YP (space group Fm3̄m, #225) / PET-OMat-S (machine-learned potential) / unit cell volume (8 atoms) 182.5 Å³
ZrV₂N₃ (space group C2/m, #12) / MACE-MPA-0 (machine-learned potential) / unit cell volume (Z = 4) 242.9 Å³
CdAs₂ (space group I4₁22, #98) / DFT-LDA / unit cell volume (12 atoms) 283.4 Å³
HfZrI₄ (space group P2₁/m, #11) / r2SCAN+rVV10 / unit cell volume (12 atoms) 381.2 Å³
TiNbO₄ (space group Cmmm, #65) / MACE-MPA-0 (machine-learned potential) / unit cell volume 138.3 Å³ / number of formula units Z 2 / volume per atom 11.52 Å³
SrFeAl₃ (space group Pm3̄m, #221) / r2SCAN meta-GGA / unit cell volume 98.75 Å³ / number of atoms in the cell 5 / volume per atom 19.75 Å³
K₂Ag₂GeSe₄ (space group Fddd, #70) / r2SCAN meta-GGA / unit cell volume (Z = 8) 2021 Å³
Zr₂Ni₃CuGa₂ (space group P3m1, #156) / SevenNet-0 (machine-learned potential) / unit cell volume (8 atoms) 119.1 Å³
HfIr₂ (space group I4₁/amd, #141) / r2SCAN+rVV10 / unit cell volume 379.2 Å³ / number of atoms in the cell 24
WMn₂Co₄Ge (space group P4/mmm, #123) / r2SCAN meta-GGA / unit cell volume 97.76 Å³ / number of atoms in the cell 8
Pd₂Ga₂Al (space group P3̄m1, #164) / optPBE-vdW / unit cell volume (Z = 1) 83.75 Å³ / volume per atom 16.75 Å³
Hf2Nb2Zn (space group I4/mmm) / PET-OMat-S (machine-learned potential) / unit cell volume 190.5 Å³ / number of atoms in the cell 10
Ge₂Sc₂SeTe₄ (space group Cm, #8) / PET-OMat-S (machine-learned potential) / unit cell volume (Z = 2) 518.4 Å³
SrCaZr2O6 (space group Fm-3m) / DFT (PBEsol) / unit cell volume (40 atoms) 556.0 Å³
TiMo₇ (space group C2/m, #12) / EAM (force field) / unit cell volume (Z = 2) 253.1 Å³
BaAuInAs₂ (space group P3m1, #156) / rev-vdW-DF2 / unit cell volume (Z = 1) 140.1 Å³ / volume per atom 28.02 Å³
Fe₃Cu₂ (space group P3̄m1, #164) / MACE-MPA-0 (machine-learned potential) / unit cell volume (Z = 1) 67.39 Å³
Zr₃CoAl₃Sn₂ (space group P6̄2m, #189) / r2SCAN meta-GGA / unit cell volume (Z = 1) 170.6 Å³ / volume per atom 18.95 Å³
Pb2SnSSe2 (space group Imm2) / HSE06 hybrid DFT / unit cell volume (12 atoms) 334.9 Å³ / volume per atom 27.91 Å³
Sn₂Ge₃CSi₄ (space group Cm, #8) / DFT-LDA / unit cell volume 416.2 Å³ / number of formula units Z 2
KGaTe2 (space group I-42d) / r2SCAN meta-GGA / unit cell volume (16 atoms) 582.6 Å³
galena (PbS) / r2SCAN meta-GGA / unit cell volume (8 atoms) 213.8 Å³
Cs2LiSbI6 (space group Fm-3m) / DFT-LDA / unit cell volume (40 atoms) 1556 Å³
Kr (space group P6₃/mmc, #194) / PET-MAD-S 1.6+D3(BJ) (machine-learned potential) / unit cell volume 94.02 Å³ / number of atoms in the cell 2
Y₂Ir₃Ga (space group R3̄m, #166) / r2SCAN meta-GGA / unit cell volume (hexagonal axes, 18 atoms) 321.2 Å³
Cs₂TcBr₄I₂ (space group I4/mmm, #139) / DFT (PBEsol) / unit cell volume (Z = 2) 616.4 Å³
Li₅GeN₃ (space group Cc, #9) / r2SCAN meta-GGA / unit cell volume (36 atoms) 325.8 Å³
Co₂O(PO₄) (space group Pnma, #62) / r2SCAN+U / unit cell volume (Z = 4) 344.3 Å³
PtCuGa2 (space group P4/mmm) / DFT (PBE) / unit cell volume (4 atoms) 59.89 Å³
Ba2Sr2Ag (space group P4/mmm) / AM05 / unit cell volume (5 atoms) 238.5 Å³
Y2BiO2 (space group I4/mmm) / r2SCAN meta-GGA / unit cell volume 201.9 Å³ / number of atoms in the cell 10 / volume per atom 20.19 Å³
Sc₂TiO (space group Cmmm, #65) / HSE06 hybrid DFT / unit cell volume (8 atoms) 128.4 Å³